Simulation summary

1. Mg6Zn3Ga (space group P63mc): DFT (r2SCAN) volume of the conventional unit cell (20 atoms) 383.0 Å³
2. Ti2NbC2 (space group C2/c, No. 15): DFT (r2SCAN) unit cell volume (20 atoms) 250.8 Å³
3. hexagonal GeSb2Te4 (space group R-3m, No. 166): optB88-vdW cell volume V (hexagonal axes, Z = 3) 671.3 Å³
4. HfO2 (space group P42/nmc): hybrid DFT (HSE06) cell volume (Z = 2) 65.15 Å³, volume per atom 10.86 Å³
5. Mg3SeTe2 (space group P63mc, No. 186): DFT (PBE) unit cell volume (Z = 2) 381.6 Å³
6. SnSi2CGe2 (space group Cm, No. 8): DFT (r2SCAN) volume of the unit cell (12 atoms) 226.2 Å³
7. NaAs (space group P4/mmm, No. 123): DFT (PBEsol) unit cell volume (2 atoms) 40.07 Å³
8. KLaO2 (space group R-3m, No. 166): hybrid DFT (HSE06) unit cell volume (hexagonal axes) 223.1 Å³, number of atoms in the cell 12
9. Ba3WS6 (space group Fm-3m): PET-OMAD-S (machine-learned potential) volume of the conventional unit cell 1133 Å³, number of atoms in the cell 40
10. Gd2O3 (space group C2/m): MACE-MPA-0 (machine-learned potential) cell volume V 144.3 Å³, number of formula units Z 2
11. YSc2GaN4 (space group Pmmm, No. 47): PET-OMAD-S (machine-learned potential) conventional cell volume (Z = 1) 92.48 Å³, volume per atom 11.56 Å³
12. FeMnCo2Ni8 (space group P-31m, No. 162): hybrid DFT (HSE06) conventional cell volume (Z = 1) 140.2 Å³, volume per atom 11.69 Å³
13. Y2O2(O2) (space group P21/c, No. 14): DFT (r2SCAN) unit-cell volume 155.4 Å³, number of atoms in the cell 12
14. Ga4P3Sb (space group Amm2, No. 38): PET-OMAD-S (machine-learned potential) volume of the unit cell (16 atoms) 352.5 Å³
15. ilmenite-type ZnSnO3 (space group R-3): DFT (r2SCAN) unit cell volume (hexagonal axes, Z = 6) 341.9 Å³, volume per atom 11.40 Å³
16. HfAs (space group Fm-3m, No. 225): DFT (PBE) unit cell volume (8 atoms) 159.9 Å³